First-principles data

rhombohedral RbNdS2 [R-3m, rhombohedral]; r2SCAN+rVV10 shifted to the HSE06 gap; ordinary-ray index of refraction at a wavelength of 589 nm: 2.30; RI at 589 nm (along c): 2.17
rhombohedral GaSF [R3m, rhombohedral], 2D form, 4 ML; HISS; computed bandgap energy: 0.00 eV
monoclinic strontium zinc tungstate [P21/c, monoclinic], point defect Zn_Sr, in the growth regime where the defect forms most readily; r2SCAN with HSE06 band edges (remark: further charges may be stable; The perfect crystal gains by a distortion that a defect or a carrier set off in another calculation, so it is probably unstable at 0 K, and these numbers are for the undistorted form); formation energy at the VBM for charge state +2: 0.47 eV; formation energy at the VBM for charge state 0: 1.76 eV
rhombohedral VF3·3H2O [R3m, rhombohedral]; r2SCAN with spin–orbit coupling; orbital moment per V atom (M ∥ c): -0.024 μ_B; V orbital moment for magnetization along the a axis: -0.034 μ_B